At the r2SCAN+SOC level, free carriers (electrons) in chalcopyrite ZGP [I-42d] shows a thermoelectric power (TEP) at 600 K with doping of 1e+18 per cubic centimetre of -622 μV K⁻¹, a thermoelectric power (TEP) at 600 K with doping of 1e+19 per cubic centimetre of -426 μV K⁻¹, a thermoelectric power (TEP) at 600 K with doping of 1e+20 per cubic centimetre of -241 μV K⁻¹ and a thermoelectric power (TEP) at 600 K with doping of 1e+21 per cubic centimetre of -110 μV K⁻¹.